r2SCAN predicts that orthorhombic Y2InGa3 in Fmmm has an unscreened Drude plasma energy of 4.45 eV, a lowest bare plasma energy over all polarisations of 3.85 eV, a lowest plasmon energy of 13.47 eV, an αs (opaque sample) of 50 %, a daylight transmittance of a 10 nm film of 26 % and a spectral width of the hyperbolic regime of 0.00 eV. r2SCAN predicts that rhombohedral Hf4TaC5 in R-3m has an unscreened Drude plasma energy of 4.54 eV, a lowest bare plasma energy over all polarisations of 4.23 eV, a lowest plasmon energy of 21.97 eV, an αs (opaque sample) of 53 %, a daylight transmittance of a 10 nm film of 34 % and a spectral width of the hyperbolic regime of 0.00 eV.